Formula	Space group	System	Theory	Lowest q = 0 optical phonon frequency ν$_{opt}$ (minus sign if imaginary) [cm⁻¹]
BaGa$_2$Ni$_3$	P6/mmm, #191	-	MACE-MPA-0 (machine-learned potential)	19.98
AsBeK$_2$PRb$_2$	R3m, #160	-3% uniaxial strain parallel to [11-20]	PBEsol	39.44
TaTiW$_6$	Amm2, #38	-	HSE06	147.6
AgAl$_2$CuS$_4$	I-42m, #121	-	PBEsol	68.78
GaTi$_6$Zn	Pm-3, #200	-	HSEsol	153.6
Re3Ge	I4/mmm	-	PET-OMat-S (machine-learned potential)	-76.45
B$_2$BaO$_7$P$_2$	R-3m, #166	-	PET-OMAD-S (machine-learned potential)	-27.01
AlCo$_4$Ga$_5$Pt$_2$	I4/mmm, #139	-	r2SCAN	-54.88